Calculated properties

Formula; Space group; System; Functional; Remark; Result
Na2Cu2MnTe4; C2/m; -; r2SCAN meta-GGA; -; "sizes of spin moments (with spin-orbit coupling, Mn) 4.16 μB; net spin moment (with spin-orbit coupling) 3.87 μB per formula unit"
Ni2Pd4Cu3; I4/mmm; double counting: fixed, bands: pbesol, kelvin: 600; PBEsol+DMFT at 600 K with a fixed double counting, paramagnetic; -; "paramagnet's gap by DMFT 0.0 eV; paramagnet's largest lasting local moment along one axis by DMFT 0.64 μB; largest instantaneous local moment along one axis by DMFT 1.07 μB"
LiTi3S6; P-3m1; -; r²SCAN+rVV10; -; "rms displacement along one axis at 298 K (Li) 0.136 Å; rms displacement along one axis at 298 K (Ti) 0.099 Å; rms displacement along one axis at 298 K (S) 0.086 Å"
LaY2NC2; P-3m1; -; HSE06 hybrid DFT; -; lowest optical phonon at the zone centre (negative if imaginary) 100.2 cm⁻¹
BiRhS; P2_13; -; AMSET without the carriers' screening of phonons (r²SCAN's bands fitted to HSE06's, with spin-orbit coupling); -; "Seebeck coefficient with 10¹⁹ electrons per cm³ at 900 K by AMSET -338 μV/K; rate at which polar phonons scatter electrons in the pure crystal at 900 K 55.4 per ps; share of polar phonons in the pure crystal's scattering of electrons at 900 K 85 %; conductivity with 10¹⁹ electrons per cm³ at 900 K by AMSET 42 S/cm"
CdGa4P4S; R3m; -; r2SCAN meta-GGA; -; volume 21.1 Å³/atom
amorphous Si0.837C0.163:H (8 at.% H, mass density 2.190 g cm⁻³); -; -; r²SCAN+rVV10; a learned potential made the glass; "Young's modulus 110.517 GPa; mean bond length 2.240 Å; formation energy 0.274 eV/atom; pressure -4.064 GPa"
Sr3Ca2Ge2N6; C2/m; -; r²SCAN with the gap of HSE06, with independent particles; -; "film's extinction coefficient k at 193 nm 1.23; film's refractive index n at 193 nm 2.28"
FeP2O7; P21; -; r²SCAN+U; -; "largest spin moment within a sphere 4.05 μB; mean spin splitting in the top 1 eV of filled states 0.026 eV; mean spin splitting in the bottom 1 eV of empty states 0.026 eV"
Y3Pd2In4; P-6; -; r2SCAN meta-GGA; -; mean interband ε2 from 800 to 2500 nm 28
In2S3; I4_1md; -; r²SCAN and r²SCAN+rVV10; signs depend on the cell's orientation; "electrons' part of the Pockels coefficient (r33) -1.84 pm/V; electrons' part of the Pockels coefficient (r51) 0.42 pm/V; electrons' part of the Pockels coefficient (r13) 0.41 pm/V"
Mn2Co; I4/mmm; -; r2SCAN meta-GGA; -; "field gradient Vzz (Mn) -0.90 ×10²¹ V/m²; field gradient's asymmetry (Mn) 0.01; quadrupole coupling size (Mn) 7.21 MHz; highest NQR line (Mn) 2.16 MHz; field gradient Vzz (Co) 1.59 ×10²¹ V/m²; field gradient's asymmetry (Co) 0.00"